First-principles data

Formula  Symmetry  Theory  Remark  Result
Cu2S3O12  R-3  r2SCAN  -  Cu 3d PDOS per atom integrated over occupied states 8.9; occupied Cu 3d band centre relative to the VBM -3.23 eV; S 3p PDOS per atom integrated over occupied states 1.2; occupied S 3p band centre relative to the VBM -6.20 eV; O 2p PDOS per atom integrated over occupied states 4.9; occupied O 2p band centre relative to the VBM -3.06 eV
V2TbK2RbO8  P-3m1  HSE06  4f levels left out  computed band gap 5.0 eV
amorphous Fe58Co18B24 (at.%)  -  r2SCAN  a learned potential made the glass; this method failed its lab check  phonon thermal conductivity at 300 K 0.89 W m⁻¹ K⁻¹
Ru3MgY4  P4/mmm  r2SCAN  -  bare conduction-electron plasma energy Ep 4.02 eV; smallest principal value of unscreened ħω_p 3.67 eV; energy of the lowest-lying plasmon 11.23 eV; localised surface plasmon Q factor (−ε1/ε2) for 633 nm light 0.14; percentage of solar radiation absorbed by an opaque slab 43 %; fraction of daylight transmitted by a 10-nm-thick film 32 %